Sr2IrPd3As4 in P-4m2, no. 115 | r2SCAN | net magnetic moment μ 0.02 μB/atom
CuMnGaS3 in P1, spins parallel | TPSSh | net magnetic moment μ 0.83 μB/atom